Calculated properties

According to DFT (r2SCAN), CuHgInTe₃ in Cm has a volume of the unit cell (Z = 2) of 383.5 Å³ and a volume per atom of 31.96 Å³. According to r²SCAN+rVV10, CuVP₂S₆ in P1 has a conventional cell volume of 192.7 Å³, a number of formula units Z of 1 and a volume per atom of 19.27 Å³. At the DFT (r2SCAN) level, CaO2 in Immm shows a unit cell volume (6 atoms) of 76.08 Å³. According to rev-vdW-DF2, Ge₂SSe in Amm2 has a conventional cell volume of 172.9 Å³ and a number of formula units Z of 2. According to DFT (PBEsol), Pd5NiGeSi2 in Amm2 has a unit cell volume of 246.7 Å³ and a number of atoms in the cell of 18. At the HISS level, Ca₂SnO₄ (calcium orthostannate) in Pbam shows a volume of the unit cell (Z = 2) of 179.7 Å³ and a volume per atom of 12.84 Å³. At the optB86b-vdW level, TmBi2O4Cl in P4/mmm shows a conventional cell volume (Z = 1) of 131.1 Å³ and a volume per atom of 16.39 Å³. According to DFT (r2SCAN), A15 Mo₃Ir has a cell volume of 122.6 Å³ and a number of formula units Z of 2. At the DFT (PBE) level, Ni₂Cu₅ in R3̄m shows a unit cell volume (hexagonal axes, Z = 3) of 243.1 Å³ and a volume per atom of 11.58 Å³. According to MACE-MPA-0 (machine-learned potential), Mg₂Zn₃Al in R3̄m has a volume of the conventional unit cell (hexagonal axes) of 309.0 Å³, a number of atoms in the cell of 18 and a volume per atom of 17.17 Å³. According to hybrid DFT (HSE06), SnNi₃Ge₂ in P6/mmm has a cell volume V (6 atoms) of 87.94 Å³. At the hybrid DFT (HSE06) level, GaAl3As3Sb in R3m shows a cell volume (hexagonal axes) of 586.7 Å³ and a number of formula units Z of 3. According to DFT (PBEsol), Al₄As₃Sb in Cm has a volume of the unit cell of 778.2 Å³ and a number of atoms in the cell of 32. At the DFT (r2SCAN) level, zircon-type yttrium arsenate shows a cell volume (24 atoms) of 314.9 Å³. According to DFT (PBEsol), Li₂TiO₃ (lithium metatitanate) in C2/c has a unit cell volume of 204.8 Å³, a number of formula units Z of 4 and a volume per atom of 8.533 Å³. At the DFT (PBEsol) level, Ti3Ni3Ga2B in Amm2 shows a volume of the unit cell (Z = 2) of 226.8 Å³. At the DFT (PBEsol) level, Sm₂NiZnO₆ in C2/m shows a unit cell volume of 217.0 Å³, a number of formula units Z of 2 and a volume per atom of 10.85 Å³. According to AM05, SrMgZn in P4/nmm has a unit-cell volume of 165.3 Å³ and a number of formula units Z of 2. According to rev-vdW-DF2, 2H-tungsten ditelluride in P6₃/mmc has a volume of the conventional unit cell of 152.8 Å³, a number of atoms in the cell of 6 and a volume per atom of 25.47 Å³. According to DFT (r2SCAN), Mg₆InGa₃ in P2₁/m has a conventional cell volume of 400.8 Å³ and a number of formula units Z of 2. According to PET-MAD-S 1.6+D3(BJ) (machine-learned potential), Fr₃HF₂ in P3̄m1 has a unit-cell volume of 180.2 Å³ and a number of formula units Z of 1. At the hybrid DFT (HSE06) level, GaMoO4F in P4/nmm shows a cell volume V (Z = 2) of 184.6 Å³. According to DFT (PBE), SrNiGe in Pnma has a conventional cell volume of 275.6 Å³ and a number of formula units Z of 4. At the DFT (r2SCAN) level, VW₄Cr in P4/mmm shows a cell volume (Z = 1) of 88.26 Å³ and a volume per atom of 14.71 Å³. According to optB88-vdW, Ge₃Si₃N₈ in Pm has a unit cell volume of 165.0 Å³, a number of atoms in the cell of 14 and a volume per atom of 11.79 Å³. According to DFT (r2SCAN), Ca2HfZrSb2 in P-4m2 has a unit cell volume (6 atoms) of 158.8 Å³. At the DFT (PBEsol) level, BaCuTeF in P4/nmm shows a conventional cell volume (Z = 2) of 176.3 Å³ and a volume per atom of 22.03 Å³. According to MACE-MPA-0 (machine-learned potential), AgCo₂Sn in Pmm2 has a unit cell volume (8 atoms) of 120.4 Å³. At the DFT (r2SCAN) level, MnVO4 in I41md shows a unit cell volume (24 atoms) of 228.7 Å³ and a volume per atom of 9.530 Å³. At the DFT (PBEsol) level, Mg₂CdZnS₄ in C2/m shows a conventional cell volume of 282.3 Å³ and a number of atoms in the cell of 16. At the DFT (PBEsol) level, HfZrNb₂V₄Ge₄ in I4mm shows a cell volume V of 374.2 Å³, a number of atoms in the cell of 24 and a volume per atom of 15.59 Å³. According to PET-OMat-S (machine-learned potential), Ta₂Nb₂V₂C₅N in Pm has a unit cell volume of 135.9 Å³ and a number of atoms in the cell of 12.